{"formula": "Ti2Zn3In3", "sg": "No. 47", "xc": "DFT-r2SCAN", "avg. Im ε_inter for λ from 800 to 2500 nm": 15}